[r2SCAN+D4] GdFeO3-type YTiO3: unit cell volume = 228.6 Å³, number of formula units Z = 4
[r²SCAN] Ba2ScAuO4 (P4/mmm, no. 123): unit-cell volume (Z = 1) = 141.9 Å³
[rMS-RPBEl] PuIn2 (Fd-3m, no. 227): unit cell volume = 605.1 Å³, number of formula units Z = 8, volume per atom = 25.21 Å³
[HSE] Pb4SnS3Se2 (Imm2, no. 44): unit cell volume (Z = 2) = 546.4 Å³, volume per atom = 27.32 Å³